Computed values

According to G0W0 from r2SCAN, Bi2InTe4 (R-3m) has a band narrowing at E_F from r2SCAN to G0W0 of -4 %, a width of the occupied bands in r²SCAN-based single-shot GW of 6.10 eV and a G0W0 quasiparticle weight at the Fermi level (r2SCAN starting point) of 0.724.